yttrium telluride (Y2Te3) (space group Fddd, no. 70) / r²SCAN+rVV10 / B/G ratio 1.52 / longitudinal acoustic velocity 3.51 km/s / vt 2.08 km/s / mean sound speed 2.30 km/s / Debye temperature 211 K / minimum lattice thermal conductivity 0.40 W/mK
Ba6SbTe2I3 (space group C2/m, no. 12) / HSE06 / theoretical band gap with SOC 0.00 eV
Bi2O6S (space group C2/c, no. 15) / HSE06 / high-frequency dielectric constant ε∞ 4.61 / index of refraction 2.15 / linear birefringence 0.120 / reflectivity below the band gap 0.133 / electronic polarisability 15.4 Å³ per formula unit
sodium gold arsenide (Na5AuAs2) (space group R-3m, no. 166) / r2SCAN / hole effective mass in the ab plane 0.89 m₀ / m*h,∥c 0.96 m₀
Cd5SeS4 (space group I-4, no. 82) / HSE06 / theoretical direct gap Eg^dir 1.96 eV / theoretical band gap with SOC 1.91 eV
Sc4Se2S (space group Cmmm, no. 65) / r2SCAN / bare conduction-electron plasma energy Ep 2.66 eV / lowest principal unscreened plasma frequency 2.10 eV / energy of the lowest-lying plasmon 12.24 eV / plasmonic FOM (−Re ε/Im ε) at 633 nm 0.49 / opaque-surface solar absorptance α_sol 43 % / T_vis of a 10 nm film 42 %
chalcopyrite CuBSe2 (space group I-42d, no. 122), fluorine on the selenium site (F(Se)) / r²SCAN with HSE06 band edges / unpaired electron count at charge +1 0.00 / unpaired electron count at charge -1 0.00 / unpaired electron count at charge -2 1
NaCaSiO4H (space group P2_1, no. 4), lithium on the calcium site (Li(Ca)) / r²SCAN with HSE06 band edges (remark: further charges may be stable) / free-to-bound emission linewidth at 300 K (electron capture in charge state 0) 0.81 eV
Al3O3N (space group R-3m, no. 166), (11-23) face / r2SCAN / E_surf 2.29 J/m²
lanthanum yttrium phosphide (LaY5P6) (space group C2/m, no. 12) / r2SCAN / Y–P nearest-neighbor distance 2.82 Å / La–P nearest-neighbor distance 2.94 Å
Ti2WRh intermetallic (space group P4/mmm, no. 123) / rSCAN / near-Fermi-level density of states (DOS, window half-width ≈ 0.2 eV) 0.607 states/eV per atom / avg. Fermi velocity vF 3.960 10⁵ m/s
yttrium ruthenium indium silicide (Y3RuIn3Si2) (space group P-62m, no. 189) / r2SCAN / N_4d(EF) of Y in states/(eV·Y atom) 0.49 / N_4d(EF) of Ru in states/(eV·Ru atom) 0.41 / N_5s(EF) of In in states/(eV·In atom) 0.025 / N_5p(EF) of In in states/(eV·In atom) 0.18 / N_3p(EF) of Si in states/(eV·Si atom) 0.12